Calculated properties

Calculations on HfMo2Si8Ti in Pm with r2SCAN yield a volume of the unit cell of 176.8 Å³, a number of formula units Z of 1 and a volume per atom of 14.73 Å³.

Calculations on CaCu4Pt in P-6m2 with HSE06 yield a volume of the unit cell (Z = 1) of 95.43 Å³ and a volume per atom of 15.91 Å³.

Calculations on Mn3Ni3Sn2 in Pm with PBE yield a volume of the unit cell (8 atoms) of 113.6 Å³.

Calculations on BrClIn2 in Pm with TPSSh yield a volume of the unit cell of 123.9 Å³ and a number of formula units Z of 1.

Calculations on Al3As6PSb4 in R3m with SevenNet-0 (machine-learned potential) (remark: doubtful: it relaxed to a cell whose proportions differ from the given one's by over 8%) yield a volume of the unit cell (hexagonal axes) of 1200 Å³ and a number of formula units Z of 3.

With PET-OMat-S (machine-learned potential), we obtain for cubic perovskite CsCdF3 in Pm-3m a volume of the unit cell of 94.90 Å³ and a number of formula units Z of 1.

Calculations on Ag2CuPd in I4/mmm with PBEsol yield a volume of the unit cell of 118.6 Å³, a number of formula units Z of 2 and a volume per atom of 14.83 Å³.

Calculations on Mn2Ta in P63/mmc with HSEsol yield a volume of the unit cell of 184.2 Å³ and a number of atoms in the cell of 12.

With r2SCAN, we obtain for BaIKO6Sr in R3 a volume of the unit cell (hexagonal axes) of 546.5 Å³ and a number of atoms in the cell of 30.

Calculations on AlMo2W in Fm-3m with HSE06 yield a volume of the unit cell of 243.6 Å³ and a number of atoms in the cell of 16.

Calculations on Ca2Rh in I4/mmm with PET-OMat-S (machine-learned potential) yield a volume of the unit cell (6 atoms) of 164.4 Å³.

With PBE+U, we obtain for Cr2O15Rh3Sr6 in R32 a volume of the unit cell (hexagonal axes) of 1090 Å³ and a number of formula units Z of 3.

Calculations on AuIn4Sb5 in Imm2 with PET-OMAD-S (machine-learned potential) yield a volume of the unit cell of 666.6 Å³ and a number of formula units Z of 2.

With MACE-MPA-0+D3(BJ) (machine-learned potential), we obtain for Sr3Bi2Te6 in R-3m a volume of the unit cell (hexagonal axes) of 1162 Å³ and a number of atoms in the cell of 33.

With PBEsol, we obtain for hafnium germanate in I-4m2 a volume of the unit cell of 146.9 Å³ and a number of formula units Z of 2.

Calculations on Cu2NiAg3Al2 in Pm with EAM (force field) yield a volume of the unit cell of 122.3 Å³, a number of atoms in the cell of 8 and a volume per atom of 15.29 Å³.